Simulation summary

Mg3Hf2TiN6 (C2/m) by r2SCAN shifted to the HSE06 gap -> calculated onset–gap separation (E$_{onset}$ − E$_{gap}$) 0.96 eV, photon energy at which the direct absorption coefficient reaches 10 μm⁻¹ 3.17 eV, α at 589 nm (direct transitions only) 0.32 per μm, maximum theoretical PV efficiency for a 0.5-micrometer-thick absorber (direct absorption only) 10.1 %
VZnO$_{3}$ (#62), (100) facet, 10.2 Å thick film by DFT-PBEsol -> total magnetic moment per atom 0.20 μB per atom